Task: estimate the HSE06+D3 result for xenon [P63/mmc].
Answer: mean atomic volume 72.0 A^3/atom